Calculations on C26H36N4O6 (P-1, triclinic) with r2SCAN+rVV10 yield an energy above hull of 127 meV/atom, a cohesive energy of 4.73 eV/atom and a density of 1.39 g/cm³.
Calculations on Ba2WN3 (P-1) with r2SCAN yield an elastic constant (C24) of -2.9 GPa, an elastic constant (C25) of 1.8 GPa, an elastic constant (C26) of 6.1 GPa, an elastic constant (C34) of 12.1 GPa, an elastic constant (C35) of -2.8 GPa and an elastic constant (C36) of 1.6 GPa.